Crystal	Space group	Theory	Remark	Result
Rh$_{2}$CdSi	#123	r²SCAN	-	unit cell volume (Z = 1) 57.64 Å³
TiCo$_{2}$Bi	#225	GGA-PBE	-	unit cell volume (16 atoms) 241.9 Å³; volume per atom 15.12 Å³
Rb$_{2}$LiAuH$_{6}$	#139	HSE12	-	volume of the unit cell (Z = 2) 328.8 Å³
YHf$_{5}$N$_{6}$	#12	GGA-PBEsol	-	unit cell volume 282.7 Å³; number of atoms in the cell 24
Be$_{2}$Cd$_{3}$Se$_{2}$Te$_{3}$	#160	GGA-PBEsol	-	cell volume (hexagonal axes, Z = 3) 807.6 Å³
BiB3O6	P21	r²SCAN	-	cell volume V 177.6 Å³; number of formula units Z 2
LaScSe$_{2}$	#123	HSE	-	unit cell volume (4 atoms) 99.02 Å³; volume per atom 24.76 Å³
PbP	#160	optB88-vdW	-	unit cell volume (hexagonal axes) 364.5 Å³; number of formula units Z 6
rhodochrosite (manganese carbonate)	-	CHGNet 0.3.0 (machine-learned potential)	not the ground state	cell volume V (hexagonal axes, Z = 6) 325.5 Å³
CdNi	#166	r²SCAN	-	unit-cell volume (hexagonal axes, 18 atoms) 273.0 Å³
BaOs2O6	I4122	r²SCAN	-	volume of the conventional unit cell 510.5 Å³; number of formula units Z 4
Li$_{2}$BeH$_{4}$ (lithium tetrahydroberyllate)	#88	r²SCAN	-	unit cell volume (28 atoms) 279.4 Å³; volume per atom 9.980 Å³
Pb3SiO8	Immm	r²SCAN	-	cell volume (24 atoms) 296.9 Å³; volume per atom 12.37 Å³
PtMo$_{2}$Se$_{4}$Te$_{2}$	#156	rev-vdW-DF2	-	unit-cell volume (9 atoms) 207.1 Å³
Ba$_{2}$InO$_{3}$Br	#129	MACE-MPA-0 (machine-learned potential)	-	unit-cell volume (Z = 2) 297.6 Å³
TiMoCN	Pmm2	r2SCAN+SOC	-	unit cell volume 40.70 Å³; number of formula units Z 1
RhNiCu	P4mm	HSE	doubtful	volume of the conventional unit cell 75.45 Å³; number of atoms in the cell 6
Ti$_{2}$NbCN$_{2}$	#107	GGA-PBEsol	-	volume of the unit cell 119.2 Å³; number of atoms in the cell 12
NaCaSeCl	#160	MS2	-	conventional cell volume (hexagonal axes, 12 atoms) 305.0 Å³
YCl$_{3}$ (yttrium chloride)	#12	HSEsol	-	unit-cell volume (16 atoms) 524.5 Å³
wurtzite indium arsenide	-	GGA-PBEsol	-	volume of the conventional unit cell (Z = 2) 113.0 Å³
rhombohedral bismuth	-	LDA	-	cell volume V (hexagonal axes, 6 atoms) 202.7 Å³
CsKAgSb	#40	r2SCAN+D3(BJ)	-	unit cell volume 602.1 Å³; number of formula units Z 4; volume per atom 37.63 Å³
Au8Ga2Sb	C2/m	HSE	-	unit-cell volume (Z = 2) 400.5 Å³
PbCd3Se2S2	C2	GGA-PBEsol	-	unit-cell volume (16 atoms) 450.9 Å³; volume per atom 28.18 Å³
SrCaHf$_{2}$O$_{6}$	#123	SevenNet-l3i5 (machine-learned potential)	-	unit-cell volume 140.1 Å³; number of formula units Z 1
HfZr5N6	C2/m	PET-OMAD-S (machine-learned potential)	-	cell volume (24 atoms) 281.0 Å³
LaYOs4	F-43m	SevenNet-0 (machine-learned potential)	-	conventional cell volume (Z = 4) 451.4 Å³
B2 MgAg	#221	LAK	-	volume of the conventional unit cell 38.17 Å³; number of formula units Z 1
MgHgNiF$_{6}$	#163	r2SCAN+U	-	cell volume V (Z = 2) 230.8 Å³
Rb2KInI4	P2/m	GGA-PBEsol	-	volume of the unit cell 359.1 Å³; number of formula units Z 1
hcp scandium	#194	GGA-PBE	-	unit cell volume 49.29 Å³; number of atoms in the cell 2; volume per atom 24.64 Å³